Calculated properties

- Ba2NpTaO6 (C2/m, No. 12): r2SCAN+U magnetic moment per atom 0.0 μB per atom
- Ce2WC2 (P4_2/mnm, No. 136): r2SCAN meta-GGA magnetic moment per atom 0.0 μB per atom
- Li2Mg3Si2 (R3m, No. 160): LAK magnetic moment per atom 0.0 μB per atom
- La2Co8AlGa (Immm, No. 71): optB88-vdW magnetic moment per atom 0.7 μB per atom
- Cs2NaMnH6 (P-3m1, No. 164), (0001) biaxial strain, ε = -3%: mBJ magnetic moment per atom 0.2 μB per atom
- Fe3TaO7 (C2/m, No. 12): r2SCAN+U+rVV10 (remark: the magnetic order is undecided) magnetic moment per atom 0.5 μB per atom
- ScPtNi2 (P4/mmm, No. 123), at 10 GPa: HSE06 hybrid DFT magnetic moment per atom 0.2 μB per atom
- FeNi2Rh9 (P4/mmm, No. 123): r2SCAN meta-GGA magnetic moment per atom 0.8 μB per atom
- RhMnNi2Se8 (C2/m, No. 12), at 4 GPa: HSE06 hybrid DFT (remark: not the ground state) magnetic moment per atom 0.3 μB per atom
- LiFe(SO4)F (P21/c): r2SCAN+U magnetic moment per atom 0.0 μB per atom
- Mn2InWO6 (P1): r2SCAN+U magnetic moment per atom 0.0 μB per atom
- Ho3Zr2Al4 (P6_3/mcm, No. 193): DFT (PBEsol) (remark: 4f moments left out) magnetic moment per atom 0.0 μB per atom
- V6MoRh5 (P2/m, No. 10): r2SCAN meta-GGA magnetic moment per atom 0.0 μB per atom
- C15H13Br2CoN5S (P-1, No. 2): r2SCAN+rVV10 magnetic moment per atom 0.0 μB per atom
- V4AuC2Sb (P-6m2, No. 187): r2SCAN meta-GGA magnetic moment per atom 0.1 μB per atom
- NdRe2Fe10 (Immm, No. 71): r2SCAN meta-GGA (remark: 4f moments left out) magnetic moment per atom 1.9 μB per atom